DFT results

We ran r2SCAN+U on tetragonal CaMnSe$_2$O$_8$ (I$\bar{4}$m2) and found that its √⟨u_c²⟩ of O at 298 K is 0.104 Å and its O RMS displacement ⊥ c at 298 K is 0.128 Å.
We ran r2SCAN+rVV10 on triclinic C$_{11}$H$_8$IN$_3$O (P$\bar{1}$) and found that its formation enthalpy is -0.04 eV per atom.
We ran r2SCAN+rVV10 on the (010) surface of C8H12Li2N2O13 (P21/m) (ending in 2 H over C2HO2) and found that its E$_{SS}$ − E$_V$ (filled surface states) is 0.33 eV and its directionally averaged tensile surface stress is 0.3 N/m.
We ran DFT (r2SCAN) on the hexagonal NiSe (0001) surface (terminated by a half-occupied layer of Se over Ni) and found that its work function φ is 5.39 eV.
When the rhombohedral Au$_4$Ca$_3$ (02$\bar{2}$1) surface (R$\bar{3}$) is calculated with r2SCAN+rVV10, the surface energy γ is 0.98 J m⁻².
When 1L-Mo$_{0.75}$W$_{0.25}$Se$_2$/1L-PtSeTe is calculated with r2SCAN+rVV10 with HSE06 band edges (remark: this method failed a lab check: barrier for holes), the valence-band edge of PtSeTe above that of Mo$_{0.75}$W$_{0.25}$Se$_2$ is 0.620 eV.
When trigonal IrNi$_2$Te$_6$ (P$\bar{3}$1m) is calculated with r2SCAN+rVV10, the bulk modulus B$_0$ is 53 GPa.
We ran DFT (r2SCAN) on Mg3HgTe4 (P-43m) (remark: doubtful: two programs disagree under PBEsol) and found that its average linear thermal expansion coefficient at room temperature is 5.761 ppm/K.
We ran r2SCAN+U on trigonal Mn$_3$Na$_2$O$_4$ (P$\bar{3}$m1) and found that its energy lowering from the trial's own spin structure to the most stable one found, whether collinear or non-collinear is 5.0 meV per magnetic atom, its energy gain of noncollinear order at fixed geometry is 7.5 meV per magnetic atom, its angle between the nearest non-collinear spins is 120 deg, its energy gain of noncollinear order over the lowest collinear state is 5.0 meV per magnetic atom, its energy gain of noncoplanar order over the lowest coplanar or collinear state is 0.0 meV per magnetic atom and its E$_{FM}$ − E$_{min}$ (minimum over collinear and non-collinear orders) is 249 meV per magnetic atom.
We ran DFT (r2SCAN) on orthorhombic GaPd$_2$Sc$_2$ (Immm) and found that its plasma energy is 4.27 eV, its r.m.s. Fermi speed is 4.68 ×10⁵ m/s, its ρ·λ is 13.5 ×10⁻¹⁶ Ω m², its lowest plasma frequency ω$_p$ is 2.17 eV, its highest plasma frequency ω$_p$ in any direction is 5.41 eV and its ρλ along the most favorable axis is 9.82 ×10⁻¹⁶ Ω m².
When p-type carriers in lithiotantite (Ta$_3$LiO$_8$) is calculated with r2SCAN + SOC, the Seebeck coefficient (1e+18 cm⁻³ doping, 600 K) is 763 uV/K, the Seebeck coefficient (1e+19 cm⁻³ doping, 600 K) is 565 uV/K, the Seebeck coefficient (1e+20 cm⁻³ doping, 600 K) is 367 uV/K and the Seebeck coefficient (1e+21 cm⁻³ doping, 600 K) is 178 uV/K.
We ran DFT-PBEsol on hexagonal GaAuV (P$\bar{6}$2m) (remark: not the ground state) and found that its v$_t$ (polycrystal) is 1.956 km s⁻¹ and its θ$_D$ from the mean sound velocity is 263.8 K.